Simulation summary

We ran r²SCAN+rVV10 on the hexagonal LiClO4·3H2O (11-20) surface in P63mc (a half layer of H termination above a half layer of H and O) and found that its energy of filled surface states above the top of the valence band is 0.34 eV, its onset of empty surface states below the bulk CB edge is 0.13 eV and its half the trace of the surface stress tensor (tensile positive) is 0.2 N/m.
We ran GGA-PBEsol on trigonal ordered MnHgSe0.5Te1.5 in P3m1 (remark: not the ground state) and found that its lowest zone-center optical phonon frequency (negative if imaginary) is 20.24 cm-1.